Calculated properties

MS1 run on Zr3Ga (P63/mmc) finished: unit cell volume (8 atoms) = 164.6 Å³
GFN1-xTB (tight binding) run on B2NAs (P-4m2) finished: unit cell volume (Z = 1) = 38.25 Å³
DFT (r2SCAN) run on CoVSbAs (P3m1) finished: unit cell volume = 67.80 Å³, number of formula units Z = 1
DFT (PBEsol) run on Cu3Au-type Pt3Ti finished: unit cell volume = 59.30 Å³, number of atoms in the cell = 4
hybrid DFT (HSE06) run on YScAl4 (F-43m) finished: unit cell volume = 460.5 Å³, number of atoms in the cell = 24
r2SCAN+rVV10 run on InMo4Ti (F-43m) finished: unit cell volume = 410.3 Å³, number of formula units Z = 4
DFT (r2SCAN) run on Li3LuB2O6 (P2_1/c) finished: unit cell volume = 243.4 Å³, number of formula units Z = 2
TPSS run on HgKF3 (Pm-3m) finished: unit cell volume = 96.29 Å³, number of atoms in the cell = 5
MACE-MPA-0 (machine-learned potential) run on NbAu4Ag (P4/mmm) finished: unit cell volume = 107.6 Å³, number of atoms in the cell = 6
DFT (PBEsol) run on CuAu-ordered GaInSb2 (P-4m2) finished: unit cell volume = 125.7 Å³, number of formula units Z = 1
r2SCANh run on Sn8CuSrBa6O24 (Pmm2) finished: unit cell volume = 555.6 Å³, number of atoms in the cell = 40, volume per atom = 13.89 Å³
DFT (LDA) run on 3R-WS2 (R3m) finished: unit cell volume (hexagonal axes, Z = 3) = 152.0 Å³, volume per atom = 16.89 Å³